First-principles data

[DFT (r2SCAN)] TaVIr2Si2 [Pm]: ⟨q_Bader⟩(Ta) = 1.64 e, ⟨q_Bader⟩(V) = 1.32 e, ⟨q_Bader⟩(Ir) = -1.89 e, ⟨q_Bader⟩(Si) = 0.42 e
[r²SCAN+rVV10] AlSeCl7 [P1]: ⟨q_Bader⟩(Al) = 2.46 e, ⟨q_Bader⟩(Se) = 1.35 e, ⟨q_Bader⟩(Cl) = -0.54 e
[DFT (r2SCAN)] Y2Rh5P2 [P4/mmm]: ⟨q_Bader⟩(Y) = 1.78 e, ⟨q_Bader⟩(Rh) = -0.60 e, ⟨q_Bader⟩(P) = -0.29 e
[DFT (r2SCAN)] Ca2Pt2Si [Fdd2]: ⟨q_Bader⟩(Ca) = 1.40 e, ⟨q_Bader⟩(Pt) = -1.60 e, ⟨q_Bader⟩(Si) = 0.40 e
[DFT (r2SCAN)] RhPSe [Pbca]: ⟨q_Bader⟩(Rh) = 0.12 e, ⟨q_Bader⟩(P) = 0.17 e, ⟨q_Bader⟩(Se) = -0.30 e
[DFT (r2SCAN)] Co2RhIr [I-4m2]: ⟨q_Bader⟩(Co) = 0.38 e, ⟨q_Bader⟩(Rh) = -0.24 e, ⟨q_Bader⟩(Ir) = -0.52 e
[DFT (r2SCAN)] NbVIrPt [Pmmm]: ⟨q_Bader⟩(Nb) = 1.30 e, ⟨q_Bader⟩(V) = 1.10 e, ⟨q_Bader⟩(Ir) = -1.15 e, ⟨q_Bader⟩(Pt) = -1.26 e
[DFT (r2SCAN)] Ti3NiPt2GaAl2 [Amm2]: ⟨q_Bader⟩(Ti) = 1.44 e, ⟨q_Bader⟩(Ni) = -2.33 e, ⟨q_Bader⟩(Pt) = -2.45 e, ⟨q_Bader⟩(Ga) = -0.10 e, ⟨q_Bader⟩(Al) = 1.51 e
[DFT (r2SCAN)] β-ZnP2O6: ⟨q_Bader⟩(Zn) = 1.48 e, ⟨q_Bader⟩(P) = 3.89 e, ⟨q_Bader⟩(O) = -1.54 e
[DFT (r2SCAN)] HfTiCo2Bi2 [Pm]: ⟨q_Bader⟩(Hf) = 1.50 e, ⟨q_Bader⟩(Ti) = 1.32 e, ⟨q_Bader⟩(Co) = -0.94 e, ⟨q_Bader⟩(Bi) = -0.47 e
[DFT (r2SCAN)] CaAg6F12 [P1]: ⟨q_Bader⟩(Ag) = 1.11 e, ⟨q_Bader⟩(Ca) = 1.68 e, ⟨q_Bader⟩(F) = -0.70 e
[DFT (r2SCAN)] Sr2Ga2Ge3 [Cmcm]: ⟨q_Bader⟩(Sr) = 1.35 e, ⟨q_Bader⟩(Ga) = -0.10 e, ⟨q_Bader⟩(Ge) = -0.84 e
[DFT (r2SCAN)] Ti6C4Sb [Cmcm]: ⟨q_Bader⟩(Ti) = 1.53 e, ⟨q_Bader⟩(C) = -1.96 e, ⟨q_Bader⟩(Sb) = -1.38 e
[DFT (r2SCAN)] HfPd5As [P4/mmm]: ⟨q_Bader⟩(Hf) = 1.88 e, ⟨q_Bader⟩(Pd) = -0.39 e, ⟨q_Bader⟩(As) = 0.05 e
[DFT (r2SCAN)] Sc2Zn2Al [Immm]: ⟨q_Bader⟩(Sc) = 1.47 e, ⟨q_Bader⟩(Zn) = -1.65 e, ⟨q_Bader⟩(Al) = 0.37 e
[DFT (r2SCAN)] ordered Ta0.5Nb0.5Mn [Fm-3m]: ⟨q_Bader⟩(Ta) = 0.66 e, ⟨q_Bader⟩(Nb) = 0.81 e, ⟨q_Bader⟩(Mn) = -0.74 e
[r²SCAN+rVV10] Sr6AsP3 [P21/c]: ⟨q_Bader⟩(Sr) = 1.40 e, ⟨q_Bader⟩(As) = -2.08 e, ⟨q_Bader⟩(P) = -2.10 e
[DFT (r2SCAN)] TiRhIn5 [P4/mmm]: ⟨q_Bader⟩(Ti) = 1.08 e, ⟨q_Bader⟩(Rh) = -0.96 e, ⟨q_Bader⟩(In) = -0.02 e
[r²SCAN+rVV10] CsLiTlI3 [Cmcm]: ⟨q_Bader⟩(Cs) = 0.82 e, ⟨q_Bader⟩(Li) = 0.89 e, ⟨q_Bader⟩(Tl) = 0.57 e, ⟨q_Bader⟩(I) = -0.76 e
[DFT (r2SCAN)] La2Ni4IrSb3 [P-4m2]: ⟨q_Bader⟩(La) = 1.56 e, ⟨q_Bader⟩(Ni) = -0.30 e, ⟨q_Bader⟩(Ir) = -0.91 e, ⟨q_Bader⟩(Sb) = -0.34 e
[DFT (r2SCAN)] Na3Mg(CO3)(PO4) [P21/m]: ⟨q_Bader⟩(Na) = 0.89 e, ⟨q_Bader⟩(Mg) = 1.77 e, ⟨q_Bader⟩(C) = 2.34 e, ⟨q_Bader⟩(P) = 3.88 e, ⟨q_Bader⟩(O) = -1.52 e
[r²SCAN+U] MgInCrO4 [P4122]: ⟨q_Bader⟩(Mg) = 1.75 e, ⟨q_Bader⟩(In) = 1.86 e, ⟨q_Bader⟩(Cr) = 1.87 e, ⟨q_Bader⟩(O) = -1.37 e
[DFT (r2SCAN)] MgAg4Au4 [I4/mmm]: ⟨q_Bader⟩(Mg) = 1.61 e, ⟨q_Bader⟩(Ag) = -0.02 e, ⟨q_Bader⟩(Au) = -0.38 e
[r²SCAN+rVV10] C10H16BrN2O2S4Sb [P-1]: ⟨q_Bader⟩(N) = -1.27 e, ⟨q_Bader⟩(H) = 0.06 e, ⟨q_Bader⟩(Sb) = 1.33 e, ⟨q_Bader⟩(C) = 0.38 e, ⟨q_Bader⟩(O) = -1.12 e, ⟨q_Bader⟩(S) = -0.15 e
[DFT (r2SCAN)] TiMnGa2 [P4/mmm]: ⟨q_Bader⟩(Ti) = 1.14 e, ⟨q_Bader⟩(Mn) = 0.10 e, ⟨q_Bader⟩(Ga) = -0.62 e
[r²SCAN+U] Pb4Fe3O8Cl [P4/mmm]: ⟨q_Bader⟩(Pb) = 1.37 e, ⟨q_Bader⟩(Fe) = 1.86 e, ⟨q_Bader⟩(O) = -1.29 e, ⟨q_Bader⟩(Cl) = -0.78 e
[r²SCAN+rVV10] Tl2CaInBr5 [Cmc21]: ⟨q_Bader⟩(Tl) = 0.69 e, ⟨q_Bader⟩(Ca) = 1.55 e, ⟨q_Bader⟩(In) = 0.71 e, ⟨q_Bader⟩(Br) = -0.73 e
[DFT (r2SCAN)] Sc4Cu3Ga [R-3m]: ⟨q_Bader⟩(Sc) = 1.49 e, ⟨q_Bader⟩(Cu) = -1.47 e, ⟨q_Bader⟩(Ga) = -1.55 e
[DFT (r2SCAN)] Sc2SnS [R3m]: ⟨q_Bader⟩(Sc) = 1.47 e, ⟨q_Bader⟩(Sn) = -1.22 e, ⟨q_Bader⟩(S) = -1.72 e
[DFT (r2SCAN)] BiNb3(PO4)6 [R3]: ⟨q_Bader⟩(Bi) = 2.25 e, ⟨q_Bader⟩(Nb) = 3.02 e, ⟨q_Bader⟩(P) = 3.91 e, ⟨q_Bader⟩(O) = -1.45 e
[r²SCAN+U] NaCeSn2Cl8 [P-1]: ⟨q_Bader⟩(Na) = 0.90 e, ⟨q_Bader⟩(Ce) = 2.11 e, ⟨q_Bader⟩(Sn) = 1.36 e, ⟨q_Bader⟩(Cl) = -0.72 e
[DFT (r2SCAN)] GdY2SbO7 [Cmcm]: ⟨q_Bader⟩(Gd) = 2.20 e, ⟨q_Bader⟩(Y) = 2.25 e, ⟨q_Bader⟩(Sb) = 3.08 e, ⟨q_Bader⟩(O) = -1.40 e